In2Ga3As4P (I-4m2)
functional: DFT-r2SCAN
unit cell volume (20 atoms): 488.9 Å³

Au-Ga compound AuGa2 (Fm-3m)
functional: PBE+D3
unit cell volume (12 atoms): 228.9 Å³
volume per atom: 19.08 Å³

CdBe3SSe3 (R3m)
functional: DFT (LDA)
volume of the conventional unit cell (hexagonal axes): 439.4 Å³
number of atoms in the cell: 24

scandium copper zinc phosphide ScCuZnP2 (P3m1)
functional: DFT-r2SCAN
cell volume: 81.20 Å³
number of atoms in the cell: 5
volume per atom: 16.24 Å³

Re-Ru compound ReRu (P3m1)
functional: DFT-PBEsol
volume of the unit cell (Z = 5): 139.4 Å³

La2SiO2 (I4/mmm)
functional: AM05
unit cell volume (Z = 2): 213.8 Å³
volume per atom: 21.38 Å³

Mo3Se4Te2 (P3m1)
functional: r2SCAN+D3(BJ)
cell volume: 204.2 Å³
number of formula units Z: 1

chromium vanadium oxide CrV5O6 (P-1)
functional: r2SCAN+U
unit cell volume (12 atoms): 122.5 Å³

Sc4IrCo (P4/mmm)
functional: MACE-MPA-0 (machine-learned potential)
volume of the unit cell (6 atoms): 117.8 Å³

TaSn3S5TeSe2 (Pm)
functional: r2SCAN+rVV10
cell volume V: 298.8 Å³
number of formula units Z: 1

Ca4AsTe2Cl (I4/mmm)
functional: DFT-r2SCAN
volume of the unit cell: 480.6 Å³
number of atoms in the cell: 16

La2Co2PbGe3Si2 (Ima2)
functional: MACE-MPA-0 (machine-learned potential)
unit cell volume: 783.1 Å³
number of formula units Z: 4

Na2PO8Cl (P3)
functional: DFT-PBEsol
unit cell volume (12 atoms): 310.3 Å³
volume per atom: 25.86 Å³

GeS2 (P42/nmc)
functional: DFT-r2SCAN
conventional cell volume: 139.7 Å³
number of atoms in the cell: 6

Sr3Hg2Tl (Cmmm)
functional: r2SCAN+rVV10
volume of the unit cell (12 atoms): 374.4 Å³

Ti-Ta-Co-Pt compound TiTaCo5Pt (Pmm2)
functional: MS-B86bl
cell volume: 96.22 Å³
number of formula units Z: 1